Compound  Symmetry  System  Functional  Remark  Result
tetragonal Ni₃RhAg₂Cu₆  #107  -  PBEsol+DMFT  -  largest long-lived d-shell local moment in the paramagnetic state 0.427 μ_B; largest unscreened (instantaneous) d-shell local moment 1.134 μ_B; quasiparticle mass enhancement 1/Z 1.822
Ti2SiGe  P2/m  -  PBEsol+DMFT  -  largest long-lived d-shell local moment in the paramagnetic state 0.090 μ_B; largest unscreened (instantaneous) d-shell local moment 1.613 μ_B; quasiparticle mass enhancement 1/Z 1.149
H2MnSeO5  C2/c  neutral Mn vacancy, 36-atom cell  PBEsol+DMFT  not the ground state  largest long-lived d-shell local moment in the paramagnetic state 4.825 μ_B; largest unscreened (instantaneous) d-shell local moment 4.842 μ_B
tetragonal LaMnGa  #129  -  PBEsol+DMFT  -  largest long-lived d-shell local moment in the paramagnetic state 3.014 μ_B; largest unscreened (instantaneous) d-shell local moment 3.316 μ_B